Simulation summary

Q: What does r2SCAN give for trigonal In3Ga3Sb4As2 (No. 156)?
A: The lowest optical phonon at the zone centre (negative if imaginary) is 26.32 cm⁻¹, the mean lattice thermal conductivity at 300 K is 9.509 W/(m K), the lattice thermal conductivity across the c axis at 300 K is 10.68 W/(m K) and the mean lattice thermal conductivity at 300 K with a single isotope of each element is 9.585 W/(m K).